DFT results

* C10H14N2O8P2Zn2 (P2_1/c, No. 14): r2SCAN+rVV10 stiffness coefficient c46 2.5 GPa
* RhSn (Pnma, No. 62): r²SCAN stiffness coefficient c44 37.4 GPa, stiffness coefficient c55 81.7 GPa, stiffness coefficient c66 101 GPa
* Nb9MoO25 (C2): r2SCAN+U stiffness coefficient c44 49.0 GPa, stiffness coefficient c55 82.1 GPa, stiffness coefficient c66 49.7 GPa, stiffness coefficient c15 47.5 GPa, stiffness coefficient c25 -0.2 GPa, stiffness coefficient c35 -48.1 GPa
* BiKP2Se6 (P2_1, No. 4): r2SCAN+rVV10 stiffness coefficient c46 2.4 GPa
* AsRhTi (Pnma, No. 62): r²SCAN stiffness coefficient c11 271 GPa, stiffness coefficient c12 142 GPa, stiffness coefficient c13 132 GPa, stiffness coefficient c22 283 GPa, stiffness coefficient c23 160 GPa, stiffness coefficient c33 335 GPa
* KGdGeS4 (P21): r2SCAN+rVV10 and HSE06 stiffness coefficient c46 0.3 GPa
* C3TiV2 (C2/m, No. 12): r²SCAN stiffness coefficient c11 589 GPa, stiffness coefficient c12 149 GPa, stiffness coefficient c13 166 GPa, stiffness coefficient c22 591 GPa, stiffness coefficient c23 166 GPa, stiffness coefficient c33 575 GPa
* Ag6F14Zn3 (P3, No. 143): r²SCAN stiffness coefficient c15 2.4 GPa